tetragonal Ge3 Ir4 Y2 Zn1 (space group No. 115) / r2SCAN / plasma frequency 3.94 eV / RMS Fermi velocity 4.26 ×10⁵ m/s / ρλ 14.9 ×10⁻¹⁶ Ω m² / ωp,min 3.25 eV / ħω_p (max) 4.24 eV / ρ × λ (best axis) 13.6 ×10⁻¹⁶ Ω m²
La8RuIr2Pd (space group P2/m) / r2SCAN / plasma frequency 2.36 eV / RMS Fermi velocity 2.87 ×10⁵ m/s / ρλ 27.5 ×10⁻¹⁶ Ω m² / ωp,min 2.28 eV / ħω_p (max) 2.45 eV / ρ × λ (best axis) 25.8 ×10⁻¹⁶ Ω m²
La6Co2Ge (space group Immm) / r2SCAN / plasma frequency 1.77 eV / RMS Fermi velocity 2.69 ×10⁵ m/s / ρλ 46.0 ×10⁻¹⁶ Ω m² / ωp,min 1.75 eV / ħω_p (max) 1.80 eV / ρ × λ (best axis) 43.3 ×10⁻¹⁶ Ω m²
tetragonal N3 Sn4 Sr12 (space group No. 123) / r2SCAN / plasma frequency 1.76 eV / RMS Fermi velocity 2.56 ×10⁵ m/s / ρλ 43.2 ×10⁻¹⁶ Ω m² / ωp,min 1.20 eV / ħω_p (max) 1.99 eV / ρ × λ (best axis) 34.0 ×10⁻¹⁶ Ω m²
La5Al2Ge2 (space group Cmce) / r2SCAN / plasma frequency 1.93 eV / RMS Fermi velocity 2.87 ×10⁵ m/s / ρλ 41.2 ×10⁻¹⁶ Ω m² / ωp,min 0.84 eV / ħω_p (max) 2.48 eV / ρ × λ (best axis) 26.3 ×10⁻¹⁶ Ω m²
monoclinic La3 Nb8 O24 (space group No. 12) / r2SCAN / plasma frequency 1.89 eV / RMS Fermi velocity 4.95 ×10⁵ m/s / ρλ 68.4 ×10⁻¹⁶ Ω m² / ωp,min 0.10 eV / ħω_p (max) 2.41 eV / ρ × λ (best axis) 43.6 ×10⁻¹⁶ Ω m²
orthorhombic Ga2 Ir2 Ni1 Zn1 Zr3 (space group No. 38) / r2SCAN / plasma frequency 3.30 eV / RMS Fermi velocity 3.62 ×10⁵ m/s / ρλ 18.5 ×10⁻¹⁶ Ω m² / ωp,min 2.01 eV / ħω_p (max) 4.86 eV / ρ × λ (best axis) 9.52 ×10⁻¹⁶ Ω m²
monoclinic Co1 Ga1 La2 (space group No. 11) / r2SCAN / plasma frequency 2.11 eV / RMS Fermi velocity 2.24 ×10⁵ m/s / ρλ 26.9 ×10⁻¹⁶ Ω m² / ωp,min 1.60 eV / ħω_p (max) 2.62 eV / ρ × λ (best axis) 18.9 ×10⁻¹⁶ Ω m²
rhombohedral B6 Ce5 Fe2 (space group No. 166) / r2SCAN / plasma frequency 1.38 eV / RMS Fermi velocity 1.07 ×10⁵ m/s / ρλ 31.7 ×10⁻¹⁶ Ω m² / ωp,min 0.69 eV / ħω_p (max) 1.62 eV / ρ × λ (best axis) 23.6 ×10⁻¹⁶ Ω m²
Y3TiNi8 (space group R3m) / r2SCAN / plasma frequency 2.44 eV / RMS Fermi velocity 2.21 ×10⁵ m/s / ρλ 19.7 ×10⁻¹⁶ Ω m² / ωp,min 2.10 eV / ħω_p (max) 2.59 eV / ρ × λ (best axis) 17.6 ×10⁻¹⁶ Ω m²
monoclinic B2 Ni1 Pt3 (space group No. 6) / r2SCAN / plasma frequency 5.25 eV / RMS Fermi velocity 7.09 ×10⁵ m/s / ρλ 12.9 ×10⁻¹⁶ Ω m² / ωp,min 4.42 eV / ħω_p (max) 6.28 eV / ρ × λ (best axis) 9.00 ×10⁻¹⁶ Ω m²
tetragonal Cu1 Hf1 Ni1 (space group No. 107) / r2SCAN / plasma frequency 4.44 eV / RMS Fermi velocity 5.45 ×10⁵ m/s / ρλ 14.2 ×10⁻¹⁶ Ω m² / ωp,min 3.89 eV / ħω_p (max) 4.69 eV / ρ × λ (best axis) 12.9 ×10⁻¹⁶ Ω m²